Simulation summary

Formula; Space group; Theory; Result
tetragonal DyTi2In4; I4/mmm; PBEsol; "unit cell volume 297.8 Å³; number of atoms in the cell 14; volume per atom 21.27 Å³"
rhombohedral SbI3; -; PBE+D3(BJ); unit cell volume (hexagonal axes, Z = 6) 967.4 Å³
tetragonal ScCuS2; P-421m; optB88-vdW; "unit cell volume 142.4 Å³; number of formula units Z 2"
TiZr2Al; I4/mmm; r2SCAN; unit cell volume (Z = 2) 157.6 Å³
cubic La2AuGe; Fm-3m; SevenNet-l3i5 (machine-learned potential); "unit cell volume 432.0 Å³; number of formula units Z 4"
hcp Ag; -; GFN1-xTB (tight binding); "unit cell volume 37.85 Å³; number of atoms in the cell 2"
orthorhombic BaPbZr2O6; Amm2; PBEsol; "unit cell volume (20 atoms) 291.3 Å³; volume per atom 14.57 Å³"
MgZnSSe; Cm; PBE; "unit cell volume 186.9 Å³; number of atoms in the cell 8"
monoclinic Sc2Al3InN6; Cm; PBE; "unit cell volume 249.5 Å³; number of atoms in the cell 24"
orthorhombic TiPdAu2; Pmmn; r2SCAN; "unit cell volume 128.9 Å³; number of formula units Z 2"
trigonal Cu3Ir4Sn2; P-3m1; HSE06; "unit cell volume 131.6 Å³; number of atoms in the cell 9"
HfTi2Fe3Rh3Ga3; Imm2; PBEsol; "unit cell volume 318.1 Å³; number of formula units Z 2"